Computed values

HgIn$_{4}$S$_{2}$Se (P2/m) was studied in r²SCAN, where its average bond length from S to its 6 closest atoms equals 2.859 Å.